DFT results

[r²SCAN+U] Li2MnO14P4V (P1, triclinic): valence-band hole effective mass at an angle of 16° to a = 4.6 m_0, hole mass 12° off [1−11] = 13 m_0
[r²SCAN+rVV10] Ag2MnSe4Si (Pmn21, orthorhombic): hole eff. mass (a direction) = 0.46 m_0, hole effective mass along b = 2.8 m_0, effective mass of holes in the c direction = 2.8 m_0
[r²SCAN+rVV10] CuK2NbSe4 (Fddd, orthorhombic): hole eff. mass (a direction) = 0.90 m_0, hole effective mass along b = 2.5 m_0, effective mass of holes in the c direction = 17 m_0
[r²SCAN+rVV10] C6H6Br2Cl2CuN4 (P21/c, monoclinic): hole eff. mass (a direction) = 1.1 m_0